Calculated properties

1. CuPS4 (C2/c), at 300 K: r2SCAN+rVV10 frequency below which heat is carried (50%) 78 cm-1, frequency below which heat is carried (90%) 219 cm-1
2. monoclinic SnV4O12 (#5), T = 300 K: r2SCAN frequency below which heat is carried (90%) 729 cm-1
3. CuPtPS2 (Cmc21), at 300 K: r2SCAN frequency below which heat is carried (50%) 53 cm-1, frequency below which heat is carried (90%) 109 cm-1
4. rock-salt calcium polonide, T = 600 K: r2SCAN+rVV10 frequency below which heat is carried (50%) 43 cm-1, frequency below which heat is carried (90%) 67 cm-1
5. orthorhombic CoPS (cobalt phosphosulphide) (#61), T = 300 K: r2SCAN frequency below which heat is carried (50%) 137 cm-1, frequency below which heat is carried (90%) 243 cm-1
6. ThB4O8 (C2/c), at 300 K: r2SCAN frequency below which heat is carried (50%) 81 cm-1, frequency below which heat is carried (90%) 414 cm-1
7. tetragonal RbYS4 (#125), T = 300 K: r2SCAN frequency below which heat is carried (50%) 57 cm-1, frequency below which heat is carried (90%) 158 cm-1
8. Ba3MnSb2O6 (P-3m1), at 300 K: r2SCAN+U frequency below which heat is carried (50%) 47 cm-1, frequency below which heat is carried (90%) 142 cm-1
9. CdHPO3 (R-3), at 600 K: r2SCAN frequency below which heat is carried (50%) 39 cm-1, frequency below which heat is carried (90%) 96 cm-1
10. trigonal Mg5TeSe4 (#156), T = 300 K: r2SCAN+rVV10 frequency below which heat is carried (50%) 54 cm-1, frequency below which heat is carried (90%) 97 cm-1
11. chalcopyrite cadmium tin diphosphide, T = 300 K: r2SCAN+rVV10 frequency below which heat is carried (50%) 37 cm-1, frequency below which heat is carried (90%) 90 cm-1
12. orthorhombic Li3VO4 (trilithium vanadate) (#31), T = 600 K: r2SCAN frequency below which heat is carried (50%) 93 cm-1, frequency below which heat is carried (90%) 230 cm-1
13. monoclinic La2YScO6 (#14), T = 600 K: r2SCAN frequency below which heat is carried (50%) 50 cm-1, frequency below which heat is carried (90%) 225 cm-1
14. half-Heusler TiIrSb, T = 300 K: r2SCAN frequency below which heat is carried (50%) 68 cm-1, frequency below which heat is carried (90%) 132 cm-1
15. monoclinic Y2MgTe4 (#12), T = 600 K: r2SCAN+rVV10 frequency below which heat is carried (50%) 37 cm-1, frequency below which heat is carried (90%) 92 cm-1
16. cubic GaAl3Sb4 (#215), T = 300 K: r2SCAN+rVV10 frequency below which heat is carried (50%) 39 cm-1, frequency below which heat is carried (90%) 87 cm-1
17. MgWO4 (Pbcn), at 300 K: r2SCAN frequency below which heat is carried (50%) 67 cm-1, frequency below which heat is carried (90%) 226 cm-1
18. triclinic ZnSnP2O7 (#2), T = 300 K: r2SCAN frequency below which heat is carried (50%) 37 cm-1, frequency below which heat is carried (90%) 226 cm-1
19. zircon-type neodymium orthovanadate, T = 300 K: r2SCAN frequency below which heat is carried (50%) 62 cm-1, frequency below which heat is carried (90%) 162 cm-1
20. SrNi3(CO3)4 (R32), at 300 K: r2SCAN+U frequency below which heat is carried (50%) 72 cm-1, frequency below which heat is carried (90%) 189 cm-1
21. triclinic CoVO3 (#2), T = 600 K: r2SCAN+U frequency below which heat is carried (50%) 85 cm-1, frequency below which heat is carried (90%) 257 cm-1
22. tetragonal ZrOS (P4/nmm), at 600 K: r2SCAN frequency below which heat is carried (50%) 135 cm-1, frequency below which heat is carried (90%) 462 cm-1
23. tetragonal Zn3CoFe8O16 (#115), T = 300 K: r2SCAN+U frequency below which heat is carried (50%) 64 cm-1, frequency below which heat is carried (90%) 122 cm-1
24. Y2Ru2O7 (Fd-3m), at 300 K: r2SCAN frequency below which heat is carried (50%) 59 cm-1, frequency below which heat is carried (90%) 160 cm-1
25. scheelite-type lanthanum orthoarsenate, T = 300 K: r2SCAN frequency below which heat is carried (50%) 69 cm-1, frequency below which heat is carried (90%) 186 cm-1
26. monoclinic Ga2TeS2 (#9), T = 300 K: r2SCAN+rVV10 frequency below which heat is carried (50%) 32 cm-1, frequency below which heat is carried (90%) 67 cm-1
27. tetragonal CuGa5Se8 (#111), T = 600 K: r2SCAN frequency below which heat is carried (50%) 38 cm-1, frequency below which heat is carried (90%) 79 cm-1
28. spinel MnCr2S4 (Fd-3m), at 600 K: r2SCAN frequency below which heat is carried (50%) 63 cm-1, frequency below which heat is carried (90%) 162 cm-1
29. hexagonal Sb2Te (P-3m1), at 600 K: r2SCAN+rVV10 frequency below which heat is carried (50%) 45 cm-1, frequency below which heat is carried (90%) 85 cm-1
30. tetragonal CoCrWO6 (#102), T = 600 K: r2SCAN+U frequency below which heat is carried (50%) 75 cm-1, frequency below which heat is carried (90%) 243 cm-1
31. monoclinic Al2Si2O7 (#15), T = 600 K: r2SCAN frequency below which heat is carried (50%) 86 cm-1, frequency below which heat is carried (90%) 331 cm-1
32. antiperovskite Mg3BiN, T = 600 K: r2SCAN frequency below which heat is carried (50%) 62 cm-1, frequency below which heat is carried (90%) 295 cm-1